DFT results

Y4AsS3 (I4/mmm) / r²SCAN / zz component of the As electric-field-gradient tensor in its principal axis system -0.26 ×10²¹ V/m² / EFG asymmetry parameter η at the As site 0.00 / absolute value of eQV_zz/h at the arsenic nucleus 1.95 MHz / highest As NQR frequency 0.973 MHz
Sc2InAl (P4/mmm) / r²SCAN / unscreened Drude plasma energy 3.65 eV / unscreened plasma energy (minimum over polarisation directions) 3.56 eV / lowest plasmon frequency 13.44 eV / fraction of incident sunlight absorbed by an opaque specimen 46 % / VLT (10 nm film) 28 % / spectral width of the indefinite-permittivity range 0.00 eV
intermetallic In2Al (P4/mmm) / rev-vdW-DF2 (remark: doubtful) / Fermi velocity averaged over the Fermi surface 9.952 10⁵ m/s
AcGeRuO6 (P-31c) / r²SCAN / magnetic moment per atom 0.00 μ_B/atom